Simulation summary

DFT-PBEsol gives ZrRuPtSi2 [I-4m2, tetragonal] a unit-cell volume (Z = 2) of 153.6 Å³ and a volume per atom of 15.36 Å³. DFT-r2SCAN predicts that TiMn3 [Fm-3m, cubic] has a unit-cell volume (Z = 4) of 230.2 Å³ and a volume per atom of 14.39 Å³. DFT-r2SCAN predicts that TiTeH2 [Cm, monoclinic] has a unit cell volume (Z = 2) of 97.29 Å³. r²SCAN+rVV10 gives CoSc2AsI2 [P3m1, trigonal] a unit cell volume (Z = 1) of 150.7 Å³. DFT-PBEsol gives Cd6TiO8 [Fm-3m, cubic] a cell volume of 805.1 Å³ and a number of atoms in the cell of 60. DFT-r2SCAN gives LaMgAgZn [F-43m] a unit cell volume of 365.1 Å³, a number of atoms in the cell of 16 and a volume per atom of 22.82 Å³. DFT-r2SCAN predicts that ZrNi3 [R-3m, rhombohedral] has a cell volume V (hexagonal axes) of 461.2 Å³ and a number of formula units Z of 9. r²SCAN+D3(BJ) predicts that rock-salt SrS [Fm-3m] has a unit cell volume of 217.5 Å³ and a number of formula units Z of 4. OFR2 gives Y3ZrO [Pm-3m, cubic] a unit cell volume (5 atoms) of 110.7 Å³. DFT-r2SCAN predicts that Cs8Hg7TiH8F48 [Cm, monoclinic] has a volume of the conventional unit cell of 2352 Å³ and a number of formula units Z of 2. DFT-r2SCAN gives Sc3Ir2Pt [P4/mmm, tetragonal] a unit cell volume (Z = 1) of 101.6 Å³ and a volume per atom of 16.94 Å³. r²SCAN+rVV10 predicts that ZnIn2SnO6 [R3, rhombohedral] has a unit-cell volume (hexagonal axes) of 2856 Å³, a number of formula units Z of 24 and a volume per atom of 11.90 Å³. DFT-r2SCAN predicts that Cu3Au-type VIr3 has a conventional cell volume (4 atoms) of 55.29 Å³. MS0 gives Mg3Pt2Au [P4/mmm, tetragonal] a unit cell volume of 94.63 Å³ and a number of formula units Z of 1. DFT-PBEsol predicts that NbAg5 [P4/mmm, tetragonal] has a conventional cell volume of 100.2 Å³ and a number of formula units Z of 1. HSEsol gives ordered LiTlS0.5Se1.5 [C2, monoclinic] a cell volume V of 406.8 Å³, a number of atoms in the cell of 16 and a volume per atom of 25.42 Å³. PET-OMat-S (machine-learned potential) predicts that Ca2ScTaO6 [I4/m, tetragonal] has a conventional cell volume of 253.4 Å³, a number of atoms in the cell of 20 and a volume per atom of 12.67 Å³. DFT-PBE predicts that ErNi4Cd [F-43m] has a cell volume V of 344.2 Å³ and a number of formula units Z of 4. DFT-HSE06 predicts that Hf2Al [P6_3/mmc, hexagonal] has a cell volume V (6 atoms) of 119.7 Å³. r²SCAN+U+rVV10 predicts that Fe2RuI8 [C2/m, monoclinic] has a conventional cell volume of 788.9 Å³, a number of atoms in the cell of 22 and a volume per atom of 35.86 Å³. GFN1-xTB (tight binding) gives Mo3WS8 [P-6m2, hexagonal] (remark: doubtful: it relaxed to a cell whose proportions differ from the given one's by over 8%) a volume of the conventional unit cell of 210.7 Å³ and a number of formula units Z of 1. rev-vdW-DF2 gives Lu4O4TeSe [Cmmm, orthorhombic] a volume of the unit cell (20 atoms) of 347.6 Å³. DFT-r2SCAN gives Sr7CaAs4 [C2/m] a volume of the unit cell of 772.8 Å³ and a number of formula units Z of 2. AM05 predicts that Hf2SiGe3N8 [Cm, monoclinic] has a cell volume of 308.6 Å³ and a number of formula units Z of 2. DFT-r2SCAN gives Sr3SnGe3 [Cmcm, orthorhombic] a unit cell volume (Z = 4) of 784.0 Å³. DFT-r2SCAN predicts that Cu3In3O8 [P2_1/c, monoclinic] has a cell volume of 339.1 Å³ and a number of atoms in the cell of 28. DFT-PBEsol predicts that ZrTiMo2Si8 [Pm] has a cell volume V of 174.6 Å³, a number of formula units Z of 1 and a volume per atom of 14.55 Å³. DFT-PBEsol predicts that MgCd3ZnTe5 [R3m, rhombohedral] has a unit cell volume (hexagonal axes) of 981.6 Å³ and a number of formula units Z of 3. PET-OMAD-S (machine-learned potential) gives TaZn7 [Fm-3m, cubic] a unit cell volume (Z = 4) of 464.4 Å³. MACE-MPA-0 (machine-learned potential) gives Ba2Ni2As2N [P-1] a cell volume (7 atoms) of 149.8 Å³ and a volume per atom of 21.40 Å³. DFT-r2SCAN gives Cs4SnPb3Br12 [Im-3m] a unit cell volume of 1652 Å³, a number of formula units Z of 2 and a volume per atom of 41.30 Å³. MACE-MPA-0 (machine-learned potential) gives SrLaAlO4 [I4mm] a conventional cell volume of 180.4 Å³ and a number of formula units Z of 2.